{"formula": "Sr2Pd4Ga3Si", "sg": "P-4m2", "xc": "r2SCAN", "interband ε2 (0.5 eV)": 97, "interband ε2 (0.75 eV)": 55, "interband ε2 (1 eV)": 40, "interband ε2 (1.25 eV)": 27, "interband ε2 (1.5 eV)": 21, "interband ε2 (2 eV)": 11}
{"formula": "Li₂HOCl", "sg": "P4mm", "case": "atomically thin sheet, thickness 1 layer", "xc": "LDA", "cleavage energy [J/m2]": 0.7}
{"formula": "ordered Ba₀.₅Sr₀.₅Cu₅", "sg": "Pmmm", "xc": "r2SCAN", "plasma frequency [eV]": 4.27, "rms Fermi velocity [×10⁵ m/s]": 4.81, "resistivity times mean free path [×10⁻¹⁶ Ω m²]": 15.3, "lowest plasma frequency [eV]": 3.28, "highest plasma frequency [eV]": 5.53, "resistivity times mean free path along best axis [×10⁻¹⁶ Ω m²]": 10.0}
{"formula": "orthorhombic GdTiO₃(100)", "case": "film 5.6 angstroms in thickness", "xc": "r2SCAN", "remark": "doubtful", "surface ionization energy [eV]": 3.3}
{"formula": "Rb2PuBr2Cl4", "sg": "C2/m", "xc": "r2SCAN+rVV10", "electron mass (at 20° from the normal to the ab plane) [m_e]": 9.3, "electron mass (along b) [m_e]": 27}
{"formula": "Hf5TaC6", "sg": "C2/m", "xc": "r2SCAN", "bulk modulus [GPa]": 262}
{"formula": "C15H16AgN3O3S", "sg": "P-1", "xc": "r2SCAN+rVV10 shifted to the HSE06 gap", "onset of direct absorption at 1 per μm [eV]": 3.73, "calculated onset above band gap [eV]": 0.03, "onset of direct absorption at 10 per μm [eV]": 3.82, "direct absorption at 589 nm [per μm]": 0.00, "efficiency of an ideal solar cell 0.5 μm thick by direct absorption [%]": 0.5}
{"formula": "zirconium disulfide", "sg": "P6₃mc", "case": "missing Zr atom", "xc": "HSE06", "transition level above valence band (+2/0) [eV]": 0.46, "transition level below conduction band (+2/0) [eV]": 1.33, "transition level above valence band (0/-2) [eV]": 1.27, "transition level below conduction band (0/-2) [eV]": 0.52}
{"formula": "Sc₂Zr₃NbN₆", "sg": "C2/m", "xc": "r2SCAN", "resistivity times mean free path along worst axis [×10⁻¹⁶ Ω m²]": 21.4}
{"formula": "SrGe(PO₄)₂", "sg": "C2/m", "case": "positive charge carriers (holes)", "xc": "r2SCAN with spin–orbit coupling", "Seebeck coefficient at 900 K (doping 1e+18 per cm³) [μV/K]": 787, "Seebeck coefficient at 900 K (doping 1e+19 per cm³) [μV/K]": 588, "Seebeck coefficient at 900 K (doping 1e+20 per cm³) [μV/K]": 390, "Seebeck coefficient at 900 K (doping 1e+21 per cm³) [μV/K]": 194}
{"formula": "ordered In₀.₁₂₅Ga₀.₈₇₅N", "sg": "Cm", "case": "Sn replacing In", "xc": "r2SCAN with HSE06 band edges", "remark": "further charges may be stable", "transition level above valence band (+1/0) [eV]": 2.67, "transition level below conduction band (+1/0) [eV]": 0.02}
{"formula": "Y₂Zn₂Te", "sg": "P6̄m2", "xc": "HSE06", "remark": "without LO-TO splitting", "top optical phonon [cm-1]": 205}
{"formula": "Y₂In contact on Ge(111)", "xc": "r2SCAN", "interface energy [J/m²]": -1.08}
{"formula": "Ag₂InBSe₄", "sg": "I4̄", "xc": "r2SCAN", "highest phonon frequency [cm-1]": 559, "highest longitudinal phonon frequency at gamma [cm-1]": 543, "mean phonon frequency [cm-1]": 176, "Debye temperature of the mean phonon frequency [K]": 338, "widest phonon gap [cm-1]": 266, "zero point energy [meV/atom]": 32.7}
{"formula": "Rb₂TlF₃", "sg": "C2/m", "xc": "r2SCAN", "distance to the next valence band [eV]": 0.34}
{"formula": "cubic double perovskite strontium aluminum niobate", "case": "missing Sr atom, at the allowed chemical potentials that minimize its formation energy", "xc": "r2SCAN with HSE06 band edges", "remark": "further charges may be stable", "formation energy with Fermi level at valence band top (charge +2) [eV]": 3.62, "formation energy with Fermi level at valence band top (charge 0) [eV]": 4.29, "formation energy with Fermi level at valence band top (charge -1) [eV]": 4.37, "formation energy with Fermi level at valence band top (charge -2) [eV]": 4.86}